Calculated properties

According to spline MEAM (force field), β-tungsten has a cell volume V (8 atoms) of 127.0 Å³.

According to PBE, SmZn₄ intermetallic [I4/mmm, tetragonal] has a unit cell volume (10 atoms) of 187.5 Å³.

According to PBE, brown-phase BaLa₂CuO₅ has a cell volume of 279.5 Å³, a number of atoms in the cell of 18 and a volume per atom of 15.53 Å³.

According to r2SCAN, V15GeP64 [C2] has a unit cell volume (Z = 2) of 2669 Å³ and a volume per atom of 16.68 Å³.

According to LDA, Hf₂TiS₄Se₂ [Cm, monoclinic] has a conventional cell volume (Z = 2) of 370.5 Å³.

At the HSE06 level, cesium thallium vanadium selenide (Cs₂TlVSe₄) [I4̄2m, tetragonal] shows a unit cell volume (16 atoms) of 587.6 Å³.

According to PBEsol, MgIn₃Sn₂ intermetallic [Cmmm, orthorhombic] has a conventional cell volume of 299.5 Å³ and a number of formula units Z of 2.

At the PBEsol level, Cu₄In₃Sn₃ intermetallic [P3m1, trigonal] shows a cell volume V of 197.7 Å³ and a number of formula units Z of 1.

At the HISS+SOC level, MgCd₃S₂Te₂ [Pm, monoclinic] shows a volume of the conventional unit cell of 232.7 Å³ and a number of formula units Z of 1.

At the rVV10 level, tin platinum sulfide (Sn₂PtS₆) [C2/m, monoclinic] shows a cell volume V of 397.9 Å³ and a number of formula units Z of 2.

At the PET-OMat-S (machine-learned potential) level, Ca₂Pd₄As₃Sb [P4̄m2, tetragonal] shows a unit cell volume (10 atoms) of 203.3 Å³.

According to r2SCAN, magnesium metaborate [I4̄, tetragonal] has a unit-cell volume of 115.8 Å³ and a number of atoms in the cell of 14.

At the PET-OMAD-S (machine-learned potential) level, Cs2SnCl4I2 [I4/mmm] shows a cell volume of 629.0 Å³ and a number of formula units Z of 2.

According to rev-vdW-DF2, hafnium zirconium sulfide (Hf₃ZrS₈) [R3̄m, rhombohedral] has a cell volume (hexagonal axes, 36 atoms) of 816.0 Å³.

According to PBEsol, titanium niobium nitride (Ti₃NbN₂) [Imm2, orthorhombic] has a volume of the unit cell (12 atoms) of 151.3 Å³.

According to r2SCAN, Mo₅B₂As [I4/mcm, tetragonal] has a cell volume (32 atoms) of 410.4 Å³.